First-principles data

Crystal & Symmetry & Functional & Harmonic heat capacity at 298 K by a learned potential [J/(mol K)] \\
\hline
Na3B7O12 & F-43c, no. 219 & a learned potential, harmonic, at constant volume, on a structure that the potential relaxed and DFT didn't & 295 \\
TaAlGe & Fdd2, no. 43 & a learned potential, harmonic, at constant volume, without any electrons' part, on a structure that the potential relaxed and DFT didn't & 68.4 \\
LaCo2F7 & P21, no. 4 & PET-OMat, harmonic, at constant volume, on a structure that the potential relaxed and DFT didn't & 221 \\
YFeF5 & C2/c, no. 15 & a learned potential, harmonic, at constant volume, without any electrons' part, on a structure that the potential relaxed and DFT didn't & 149.8 \\
SrPdIn4 & Cmcm, no. 63 & a learned potential, harmonic, at constant volume, without any electrons' part, on a structure that the potential relaxed and DFT didn't & 145.8 \\
Ba2SnO3 & P21/c, no. 14 & PET-MAD, harmonic, at constant volume, on a structure that the potential relaxed and DFT didn't & 133.2 \\
NaSr2GdFe4Ti8O24 & Pmm2, no. 25 & a learned potential, harmonic, at constant volume, without any electrons' part, on a structure that the potential relaxed and DFT didn't & 772 \\
Y6CrGe & Amm2, no. 38 & PET-OMat, harmonic, at constant volume, on a structure that the potential relaxed and DFT didn't & 194.4 \\
BaY2SnSe6 & C2/m & PET-MAD, harmonic, at constant volume, on a structure that the potential relaxed and DFT didn't & 241 \\
Na6Fe3P4O16 & P-1 & a learned potential, harmonic, at constant volume, without any electrons' part, on a structure that the potential relaxed and DFT didn't & 513 \\
CrHf3N5 & Cmcm, no. 63 & a learned potential, harmonic, at constant volume, without any electrons' part, on a structure that the potential relaxed and DFT didn't & 165.6 \\
Cr6C & C2/m, no. 12 & PET-OMat, harmonic, at constant volume, on a structure that the potential relaxed and DFT didn't & 145.6 \\
TaGa2Ge2 & Pmma & a learned potential, harmonic, at constant volume, without any electrons' part, on a structure that the potential relaxed and DFT didn't & 117.0 \\
W3Se5S5 & P1 & a learned potential, harmonic, at constant volume, without any electrons' part, on a structure that the potential relaxed and DFT didn't & 286 \\
(CH7N4)2(C3H2N8) & P21 & a learned potential, harmonic, at constant volume, without any electrons' part, on a structure that the potential relaxed and DFT didn't & 348 \\
Ni3PdSb3 & R-3m, no. 166 & a learned potential, harmonic, at constant volume, without any electrons' part, on a structure that the potential relaxed and DFT didn't & 165.9 \\